| Compound | Space group | Case | Functional | 50% quantile of the κL-weighted phonon frequency distribution [cm-1] | 90% quantile of the κL-weighted phonon frequency distribution [cm-1] |
|---|---|---|---|---|---|
| WRu7 | P-6m2, No. 187 | calculated at 600 K | r2SCAN | 138 | 206 |
| CuCo2(PO4)2 | P-1, No. 2 | calculated at 600 K | r2SCAN+U | 64 | 173 |
| NaNd2OsO6 | P21/c, No. 14 | calculated at 300 K | r2SCAN | 48 | 130 |
| CePO4 | P6222 | at 300 K | r2SCAN+U | 54 | 153 |